Computed values

At the r2SCAN meta-GGA level, the (10-11) surface of Cu3Si2 in R-3m shows a surface formation energy of 1.00 J/m².

According to r2SCAN meta-GGA, the (11$\bar{1}$) facet of lanarkite-type dilead molybdate has a surface formation energy of 0.25 J/m².

At the r2SCAN meta-GGA level, a (22-3)-oriented surface of monoclinic Ca2HfRuO6 in Cc shows a surface formation energy of 1.47 J/m².

According to r²SCAN+rVV10, the (013) facet of chalcostibite copper antimony disulfide has a surface formation energy of 0.45 J/m².

At the r2SCAN meta-GGA level, the (11$\bar{2}$3) facet of rhombohedral Hf$_{3}$O in R$\bar{3}$c, #167 shows a surface formation energy of 1.99 J/m².

According to r2SCAN meta-GGA, the (112) surface of CuGaSeS in Pmm2 has a surface formation energy of 0.46 J/m².

According to r2SCAN meta-GGA, the (11$\bar{2}$0) facet of rhombohedral ordered Cd$_{0.8}$Zn$_{0.2}$Te in R3m, #160 has a surface formation energy of 0.26 J/m².

According to r2SCAN meta-GGA, the (041) facet of orthorhombic Sc$_{2}$Ni$_{3}$Ge$_{5}$ in Cmc2$_{1}$, #36 (no spin) has a surface formation energy of 1.08 J/m².